DFT results

HSE run on wurtzite-derived CdGeN2, (110) surface plane, CdN termination above Cd, from the bulk band edges finished: surface EA = 3.57 eV
HSE run on ordered Cd0.25Zn0.75Te (space group #215), (110) surface plane, CdZnTe2 termination above Te, from the bulk band edges finished: surface EA = 3.59 eV
HSE run on KNaGeO3 (space group #33), (110) surface plane, Na termination above KO, from the bulk band edges finished: surface EA = 0.22 eV
r²SCAN run on K2Be(SeO4)2·2H2O (space group #14), (110) surface plane, OH (out of O3H3) termination above H (out of SeH), O (out of O2H), OH (out of O2H), Se (out of SeH), O2H2 (out of O3H3) and 2 O, from the bulk band edges finished: surface EA = 2.91 eV
r²SCAN+rVV10 run on ordered In0.75Al0.25As (space group #215), (100) surface plane, a half layer of In termination above 2 As, from the bulk band edges finished: surface EA = 4.15 eV
r²SCAN run on Sr2InNbO6 (space group P21/c), (010) surface, ending in O over O and Sr, from the bulk band edges finished: surface EA = 2.62 eV
HSE run on AlCrF6 (space group R-3), (0001) surface, ending in half a plane of Cr over 3 F, from the bulk band edges finished: surface EA = 5.03 eV
r²SCAN run on Ga(SO4)F (space group P-1), (011) surface, ending in O over S, from the bulk band edges finished: surface EA = 5.13 eV
r²SCAN+U run on Bi2NiMnO6 (space group #14), (10-1) surface plane, a half layer of O termination above a half layer of O, O, Bi2NiMn, O, 2 O, 2 O and O, from the bulk band edges finished: surface EA = 4.18 eV
r²SCAN run on Sr6NbO8 (space group #225), (111) surface plane, a half layer of Sr termination above O, from the bulk band edges finished: surface EA = 2.18 eV
HSE run on Y2Be2GeO7 (space group #113), (201) surface plane, 2 O termination above O, from the bulk band edges finished: surface EA = 1.13 eV
r²SCAN+U run on Cd2Mn3O8 (space group #12), (110) surface plane, O termination above O and Cd, from the bulk band edges finished: surface EA = 4.69 eV
HSE run on MgV2O6 (space group #38), (100) surface plane, a half layer of VO termination above 2 O, from the bulk band edges finished: surface EA = 5.48 eV
HSE run on Rb2NbO3F (space group #107), (100) surface plane, 8.0 Å thick film finished: surface EA = 0.83 eV
HSE run on monazite-type SrCrO4, (011) surface plane, O termination above O and Sr, from the bulk band edges finished: surface EA = 4.01 eV
GGA-PBEsol run on Ba2SH2 (space group #164), (11-20) surface plane, 8.9 Å thick film finished: surface EA = 1.58 eV
HSE run on MgBr2 (space group P-3m1), (01-13) surface, ending in Br over Mg, from the bulk band edges finished: surface EA = 2.17 eV
HSE run on CaLa2B10O19 (space group C2), (100) surface, ending in B over O, from the bulk band edges finished: surface EA = 0.35 eV
HSE run on SnI2 (space group #12), (201) surface plane, I termination above I and Sn, from the bulk band edges finished: surface EA = 3.78 eV
r²SCAN+D4+SOC run on BaMgS2 (space group #59), (001) surface plane, 9.4 Å thick film finished: surface EA = 1.91 eV
r²SCAN+rVV10 run on CdIn2GeAs4 (space group I-42m), (101) surface, ending in half a plane of Cd over As, from the bulk band edges finished: surface EA = 4.71 eV
HSE run on MgSnF6 (space group R-3), (11-20) surface, ending in half a plane of F over half a plane of F and F, from the bulk band edges finished: surface EA = 4.89 eV
r²SCAN+rVV10 run on C4H4BrCsN2O3 (space group P21/c), (001) surface, ending in H over O, from the bulk band edges finished: surface EA = 2.34 eV
HISS run on AlBiS2 (space group #166), (11-20) surface plane, 7.0 Å thick film finished: surface EA = 4.35 eV
r²SCAN+U run on Mn2O(BO3) (space group #14), (11-1) surface plane, O termination above OB, from the bulk band edges finished: surface EA = 3.87 eV
HSE run on RuP2O7 (space group #2), (011) surface plane, a half layer of O termination above P, a half layer of O and 2 O, from the bulk band edges finished: surface EA = 7.23 eV
r²SCAN run on zinc-blende Ge0.5Si0.5, (110) surface plane, GeSi termination above GeSi, from the bulk band edges finished: surface EA = 4.22 eV
HSE run on ordered Mg0.5Cd0.5Te (space group #115), (100) surface plane, MgTe termination above CdTe, from the bulk band edges finished: surface EA = 3.62 eV
HSE run on BaP10 (space group #36), (110) surface plane, P termination above P and P, from the bulk band edges finished: surface EA = 3.48 eV
HSE run on Ba2Gd2O5 (space group #99), (100) surface plane, Gd2O3 termination above Ba2O2, from the bulk band edges finished: surface EA = 0.86 eV
HISS+SOC run on HgZn4STe4 (space group R3m), (11-20) surface, 4.3 Å film finished: surface EA = 2.98 eV
HSE run on NH4NaSO4·2H2O (space group P212121), (101) surface, ending in H (out of H5NaO2) over H (out of HO), N, H, H2O, O (out of HO), H4NaO2 (out of H5NaO2) and O, from the bulk band edges finished: surface EA = 0.15 eV